Computed values

| compound | symmetry | functional | unit cell volume [Å³] | number of atoms in the cell |
|---|---|---|---|---|
| In2GaAlAs3P | #8 | MACE-MPA-0+D3(BJ) (machine-learned potential) | 398.4 | 16 |